Compound	Space group	Functional	Remark	Result
Al$_4$Si$_2$C$_5$	#14	HSEsol	-	conventional cell volume (44 atoms) 477.8 Å³
yttrium nickel borocarbide	#139	SevenNet-l3i5 (machine-learned potential)	-	cell volume V 130.7 Å³; number of formula units Z 2
LiZnP	F-43m	revPBE	-	conventional cell volume 195.1 Å³; number of atoms in the cell 12
ordered Ba$_{0.5}$Sr$_{0.5}$TiO$_3$	#8	PET-OMat-S (machine-learned potential)	-	volume of the conventional unit cell 258.8 Å³; number of atoms in the cell 20
HfVNbN$_3$	#44	PET-MAD-S 1.6 (machine-learned potential)	-	unit-cell volume (12 atoms) 126.0 Å³; volume per atom 10.50 Å³
MnSi$_{15}$(CN$_2$)$_8$N$_{16}$	#1	DFT-r2SCAN	-	unit cell volume 729.1 Å³; number of formula units Z 1
AgC2Sb	C2/m	r²SCAN+rVV10	-	unit cell volume 2627 Å³; number of formula units Z 40
GaAl$_2$P$_3$	#156	DFT-PBEsol	-	unit cell volume (Z = 1) 122.0 Å³
Nb$_2$S$_3$Se	#6	HSE06+D3(BJ)	-	cell volume 112.2 Å³; number of formula units Z 1
BaMgAu	#129	WC	doubtful: it relaxed to a cell whose proportions differ from the given one's by over 8%	volume of the conventional unit cell (6 atoms) 172.4 Å³; volume per atom 28.73 Å³
SnCl3Br	Pmn21	HSE06+D3	doubtful: two programs disagree under rev-vdW-DF2	cell volume 368.9 Å³; number of atoms in the cell 10
Mg6RuS6O2	I4/mmm	TM	-	conventional cell volume 494.4 Å³; number of formula units Z 2
W$_6$CoPtNi$_4$	#38	SevenNet-0 (machine-learned potential)	-	unit cell volume 333.1 Å³; number of atoms in the cell 24
CoNi$_5$	#12	PET-OMat-S (machine-learned potential)	-	unit cell volume 129.2 Å³; number of formula units Z 2
Ti4Nb2CN5	C2/m	PET-OMAD-S (machine-learned potential)	-	unit cell volume 235.8 Å³; number of atoms in the cell 24
4H-Ge	P63/mmc	DFT (LDA)	-	cell volume 180.8 Å³; number of atoms in the cell 8
Li2MnSe2	P-42m	r²SCAN+rVV10	-	volume of the unit cell 204.9 Å³; number of atoms in the cell 10
SnICl	#62	r²SCAN+rVV10	-	unit-cell volume 379.0 Å³; number of atoms in the cell 12; volume per atom 31.58 Å³
TaAgGa$_2$	#123	MACE-MPA-0 (machine-learned potential)	-	cell volume V 65.97 Å³; number of formula units Z 1; volume per atom 16.49 Å³
D019 Ti$_3$In	#194	PET-OMAD-S (machine-learned potential)	-	volume of the conventional unit cell (Z = 2) 139.7 Å³; volume per atom 17.46 Å³
Zn4S3Te	Pm	DFT-r2SCAN	-	cell volume (8 atoms) 173.3 Å³
cubic Laves phase LaOs$_2$	-	DFT-PBE	-	volume of the conventional unit cell 466.1 Å³; number of formula units Z 8
tin(IV) bromide	#215	DFT (LDA)	-	unit cell volume 159.1 Å³; number of formula units Z 1
Ge$_3$Si	#166	DFT-r2SCAN	-	unit-cell volume (hexagonal axes) 519.4 Å³; number of formula units Z 6
VRuCuAu	#47	DFT-r2SCAN	doubtful	conventional cell volume (Z = 1) 55.84 Å³; volume per atom 13.96 Å³
YGaO$_3$	#99	rev-vdW-DF2	-	cell volume (5 atoms) 62.54 Å³
ordered Sr$_{0.5}$Ca$_{0.5}$MoO$_4$	#82	DFT-PBEsol	-	volume of the unit cell (24 atoms) 325.6 Å³
ordered Zn$_{0.5}$Cd$_{0.25}$Hg$_{0.25}$As$_2$	#21	PET-OMAD-S (machine-learned potential)	-	cell volume (24 atoms) 548.7 Å³
Ba$_4$Pd$_4$TeSe$_3$	#44	DFT-HSE06	-	volume of the conventional unit cell 637.0 Å³; number of formula units Z 2; volume per atom 26.54 Å³
Nb$_2$NiSe$_6$	#164	vdW-DF-cx	-	conventional cell volume (Z = 1) 178.7 Å³; volume per atom 19.85 Å³
Sb$_2$Se$_2$Te	#166	rVV10	-	volume of the unit cell (hexagonal axes) 450.4 Å³; number of atoms in the cell 15; volume per atom 30.02 Å³
Ti8CdB14Sb	P3m1	DFT-r2SCAN	-	cell volume (24 atoms) 240.7 Å³; volume per atom 10.03 Å³